Calculations on Rb3La2AuS4 (P2/m) with DFT-r2SCAN yield a volume of the unit cell of 650.8 Å³ and a number of atoms in the cell of 20.
Calculations on TaCoTi (P3m1) with EAM (force field) yield a volume of the conventional unit cell of 46.66 Å³ and a number of formula units Z of 1.
With DFT-r2SCAN, we obtain for NaSrAs (P-62m) a unit cell volume (Z = 3) of 243.5 Å³.
Calculations on RbY2TlSe4 (P-6m2) with DFT-PBEsol yield a unit cell volume of 229.3 Å³ and a number of atoms in the cell of 8.
Calculations on CsRbCl2 (P4/mmm) with PET-MAD-S 1.6 (machine-learned potential) yield a volume of the unit cell of 131.9 Å³, a number of formula units Z of 1 and a volume per atom of 32.96 Å³.
Calculations on Ga6As5Sb (Pmm2) with PET-OMat-S+D3(BJ) (machine-learned potential) yield a conventional cell volume of 286.5 Å³ and a number of formula units Z of 1.
Calculations on titanium dioxide (P6222) with PET-MAD-S 1.6+D3(BJ) (machine-learned potential) yield a conventional cell volume (Z = 3) of 176.5 Å³.
Calculations on Cs2SnPbCl3Br3 (Pm) with SevenNet-l3i5+D3(BJ) (machine-learned potential) yield a cell volume (Z = 1) of 365.0 Å³.
Calculations on Ge3Si5 (Cm) with GFN1-xTB (tight binding) yield a volume of the unit cell of 382.4 Å³ and a number of atoms in the cell of 16.
Calculations on Ca2Ir2GaSi (P4mm) with WC yield a conventional cell volume (6 atoms) of 120.7 Å³ and a volume per atom of 20.11 Å³.
Calculations on Li6CS (P-6m2) with MACE-MPA-0 (machine-learned potential) yield a unit cell volume of 96.43 Å³ and a number of formula units Z of 1.
With DFT-r2SCAN, we obtain for BaSr2Tl3Sn3H3 (R3) a cell volume V (hexagonal axes) of 944.9 Å³ and a number of atoms in the cell of 36.
With DFT-r2SCAN, we obtain for yavapaiite-type BaGe(PO4)2 a volume of the unit cell (Z = 2) of 313.0 Å³.
Calculations on SrMgZn5 (I-4m2) with PET-MAD-S 1.6 (machine-learned potential) yield a volume of the conventional unit cell of 258.6 Å³ and a number of atoms in the cell of 14.
Calculations on Sr4HfTi3O12 (Cmmm) with DFT-r2SCAN yield a volume of the unit cell of 498.4 Å³, a number of formula units Z of 2 and a volume per atom of 12.46 Å³.
With DFT-r2SCAN, we obtain for BeCdSSe (P3m1) a cell volume of 84.09 Å³, a number of formula units Z of 1 and a volume per atom of 21.02 Å³.